DFT results

C8H10CuN8O6 (P-1); r2SCAN+rVV10; magnetic moment: 1.00 μB/formula unit
YGdCBr2 (P3m1); r2SCAN+rVV10; M_tot: 7.0 μB per formula unit
Cs3LaBr6 (P21/c); DFT (r2SCAN); magnetic moment per formula unit: 0.00 μB
AgRb2P3S9 (P1); HSEsol; M_tot: 0.00 μB per formula unit
SnTiNi4O8 (F-43m); RPBE (remark: not the ground state); total magnetic moment: 7.98 μB per formula unit
Cu2CoBa (R-3m); DFT (r2SCAN) (remark: another spin order may be lower); total spin moment: 2.13 μB per formula unit
HgCu2GeSe2S2 (C2); DFT (r2SCAN); magnetic moment: 0.00 μB per formula unit
Cs2MnSnCl6 (Fm-3m); r2SCAN+U; M_tot: 0.00 μB per formula unit
GdWO4Cl (C2/m); PBE+U (remark: other calculations of this phase find no net moment); total magnetic moment: 7.0 μB per formula unit
Bi3AlS6 (P21/m); r2SCAN+rVV10; total spin moment: 0.00 μB/formula unit
Ag2P2O7 (C2/c); DFT (r2SCAN); total spin moment: 0.00 μB/formula unit
Os2CaSi2 (I4/mmm); r2SCAN+rVV10; magnetic moment per formula unit: 0.00 μB
NbNaN2 (R-3m); r2SCAN+rVV10; M_tot: 0.00 μB per formula unit
Rh5TaTi4 (P4/mmm); DFT (r2SCAN); total spin moment per formula unit: 0.00 μB
BiCaNa (P63/mmc); r2SCAN+rVV10; total spin moment: 0.00 μB/formula unit
AgMgInSe3 (I-42d); r2SCAN+rVV10; net magnetisation per formula unit: 0.00 Bohr magnetons
NaLiCdGeO4 (Pc); DFT (r2SCAN); net magnetic moment: 0.00 μB/formula unit
FeTlS2 (C2/m); r2SCAN+rVV10; total spin moment: 0.00 μB/formula unit
MnRh3As4 (Pm); MS-PBEl (remark: other calculations of this phase find no net moment); net moment: 2.04 μB/formula unit
glaserite-type V2YRb3O8; DFT (r2SCAN); net magnetic moment: 0.00 μB per formula unit
NbTaGd2O8 (P2); hybrid DFT (HSE06) (remark: another spin order may be lower); net magnetic moment: 14.00 μB/formula unit
Zn6Eu3AsP5 (P31m); DFT (PBEsol) (remark: another spin order may be lower); total magnetic moment per formula unit: 20.97 μB
In3IrNi (P21/m); DFT (PBEsol); net magnetic moment: 0.00 μB per formula unit
AlGa3Cu3 (P3m1); DFT (r2SCAN); total spin moment: 0.00 μB/formula unit
FePO4·H2O (C2/c); r2SCAN+U+rVV10; magnetic moment: 0.00 μB/formula unit
MgZnO4H4 (P-3m1); rev-vdW-DF2; total magnetic moment: 0.00 μB per formula unit
Cu2EuSrAs2 (P-3m1); DFT (PBEsol) (remark: another spin order may be lower); total magnetic moment: 7.01 μB/formula unit
RhCaO3 (I4/m); hybrid DFT (HSE06) (remark: the magnetic order is undecided); magnetic moment: 1.0 μB/formula unit
CuCo2O4 (copper cobaltite) (Fd-3m); DFT (PBEsol); total magnetic moment per formula unit: 0.98 μB
CrZrN2 (P-3m1); hybrid DFT (HSE06) (remark: not the ground state); net moment per formula unit: 2.58 μB
Al3Ag3Co2 (P4/mmm); SOGGA (remark: another spin order may be lower); total spin moment: 0.92 μB per formula unit
layered lithium cobaltate (R-3m); r2SCAN+U; total magnetic moment per formula unit: 0.00 μB